Simulation summary

At the r2SCAN+rVV10 level, Zr2CN (R-3m) shows a magnetic moment per formula unit of 0.00 μB. At the r2SCAN+U level, magnetite (Fe3O4) (Fd-3m) shows a magnetic moment per formula unit of 4.00 μB. According to DFT (r2SCAN), ScNi₂Al₃ (P6/mmm) has a magnetic moment per formula unit of 0.00 μB. According to r2SCAN+SOC, ScMnS₂ (P4/mmm) (remark: another spin order may be lower) has a magnetic moment per formula unit of 4.38 μB. According to r2SCAN+U, ZnMnSiO4 (R-3) has a magnetic moment per formula unit of 0.00 μB. At the BEEF-vdW level, Fe7Sn (I4/mmm) (remark: another spin order may be lower) shows a magnetic moment per formula unit of 16.72 μB. At the rev-vdW-DF2 level, Mn₃Co₄Pt (P4̄m2) (remark: another spin order may be lower) shows a magnetic moment per formula unit of 2.50 μB. According to BEEF-vdW, TbPtAs (F4̄3m) (remark: another spin order may be lower) has a magnetic moment per formula unit of 5.92 μB. According to DFT (r2SCAN), LaPtSi (Imm2) has a magnetic moment per formula unit of 0.00 μB. At the r2SCAN+rVV10 level, Tl₂GeTe₅ (I4/mcm) shows a magnetic moment per formula unit of 0.00 μB. According to DFT (r2SCAN), Fe5Mn3 (I4/mmm) (remark: another spin order may be lower) has a magnetic moment per formula unit of 15.63 μB. According to rev-vdW-DF2, Ge₃Te₄ (R3̄m) has a magnetic moment per formula unit of 0.00 μB. At the DFT (r2SCAN) level, YRh₂Si₂ (I4/mmm) shows a magnetic moment per formula unit of 0.00 μB. At the hybrid DFT (HSE06) level, BaBiO2I (Cmcm) shows a magnetic moment per formula unit of 0.00 μB. At the DFT (r2SCAN) level, HgCdTe₂ (R3m) shows a magnetic moment per formula unit of 0.00 μB. At the DFT (r2SCAN) level, ReMn₆Ir₆ (I4mm) shows a magnetic moment per formula unit of 0.00 μB. At the DFT-PBEsol level, MnFe7B8 (Cm) (remark: another spin order may be lower) shows a magnetic moment per formula unit of 9.75 μB. According to DFT (r2SCAN), TiVO₃ (P2₁/m) has a magnetic moment per formula unit of 0.3 μB. At the DFT (r2SCAN) level, alpha-Bi₂O₃ shows a magnetic moment per formula unit of 0.00 μB. At the PBEsol+U level, MnNb₂O₆ (C2/m) (remark: other calculations of this phase find no net moment) shows a magnetic moment per formula unit of 5.00 μB. According to HISS, CsCrP₂S₇ (C2) (remark: other calculations of this phase find no net moment) has a magnetic moment per formula unit of 3.00 μB. At the rSCAN level, VRh2Sn (I4/mmm) (remark: other calculations of this phase find no net moment) shows a magnetic moment per formula unit of 1.88 μB. At the DFT (r2SCAN) level, NiAs-type VP (P6₃/mmc) shows a magnetic moment per formula unit of 0.00 μB. According to DFT (r2SCAN), NbVCo (Imma) has a magnetic moment per formula unit of 0.00 μB.